First-principles data

Q: What does rVV10 give for C7H10Se5 (P1)?
A: The calculated band gap is 1.32 eV.

Task: estimate the r2SCAN result for La2YPt3Ge4 (P-4m2).
Answer: calculated band gap 0.00 eV